{"compound": "ordered RbSbTe0.5Se1.5", "space_group": "P1, triclinic", "method": "MS2", "remark": "doubtful: it includes the strain energy of another functional's geometry", "formation energy [eV/atom]": -0.67}
{"compound": "KNpVO6", "space_group": "C2", "method": "DFT-r2SCAN", "site moments (Np) [μB]": 0.80}
{"compound": "Sr(HF2)F", "space_group": "P21/c", "measured": "Sr(HF2)F (phase not stated): density 3.999 g/cm³", "method": "DFT-r2SCAN", "energy above hull [meV/atom]": 50, "cohesive energy [eV/atom]": 4.54, "density [g/cm³]": 3.56}
{"compound": "TlK6Br8", "space_group": "P-31m, trigonal", "method": "DFT-HSE06", "calculated least direct gap [eV]": 0.81, "calculated band gap with spin-orbit coupling [eV]": 0.79}
{"compound": "Al2Au4La3", "space_group": "C2/m, monoclinic", "method": "DFT-r2SCAN", "resistivity times mean free path along worst axis [×10⁻¹⁶ Ω m²]": 25.7}
{"compound": "AuAg6Sb", "space_group": "P-1, triclinic", "method": "DFT-r2SCAN", "formation energy [eV/atom]": 0.06}
{"compound": "HfLi2BaSe3S", "space_group": "Cm, monoclinic", "method": "AM05", "hole mass (harmonic mean over directions) [m_e]": 0.786}
{"compound": "RhNiAsO6", "space_group": "P-31c, trigonal", "system": "600 K", "method": "r²SCAN+U", "lattice thermal conductivity (a) [W/(m K)]": 7.4, "lattice thermal conductivity (b) [W/(m K)]": 7.4, "lattice thermal conductivity (c) [W/(m K)]": 4.5}
{"compound": "CoZrMg2", "space_group": "P4mm, tetragonal", "method": "DFT-r2SCAN", "shear modulus [GPa]": 46.1, "Young's modulus [GPa]": 111, "Poisson ratio": 0.21, "density [g/cm³]": 4.29, "hydrostatic bulk modulus [GPa]": 61.9, "universal anisotropy index": 0.40}
{"compound": "ordered Au3In0.5Ga0.5", "space_group": "P4/mmm, tetragonal", "method": "DFT-r2SCAN", "states at the Fermi level [per eV per atom]": 0.31}
{"compound": "HgAgLiSiSe3Te", "space_group": "P1, triclinic", "method": "DFT-HSE06", "lowest optical phonon at the zone centre (negative if imaginary) [cm⁻¹]": 26.69}
{"compound": "PtRhHf2", "space_group": "Pmc2_1, orthorhombic", "method": "DFT-r2SCAN", "colour CIELAB (L*)": 74, "colour CIELAB (a*)": 1, "colour CIELAB (b*)": -2, "colour CIELAB (C*)": 2}